According to hybrid DFT (HSE06), Ca3Te2 (R-3m, #166) has a theoretical E_gap of 0.00 eV. At the hybrid DFT (HSE06) level, Cu2BaSiSe4 (I222, #23) shows a theoretical E_gap of 1.75 eV. Experimentally, Cu2BaSiSe4 (trigonal) has a band gap of 2.62 eV (single crystal). According to GW (G₀W₀@HSE06), CaAs (P-62m, #189) has a theoretical E_gap of 0.89 eV. At the r2SCAN+rVV10 level, NiSi2S5 (I212121, #24) shows a theoretical E_gap of 0.97 eV. At the SG4 level, InGaPSb (P2221) (+2% biaxial strain in the (001) plane) shows a theoretical E_gap of 0.00 eV. According to r2SCAN+SOC, Hg2CdS3 (Cc, #9) has a theoretical E_gap of 0.30 eV. According to DFT (LDA), ordered LiCl0.5Br0.5 (I-42d, #122) has a theoretical E_gap of 4.93 eV. According to M08-SO, Ga2Al4AsP5 (P3m1) has a theoretical E_gap of 3.95 eV.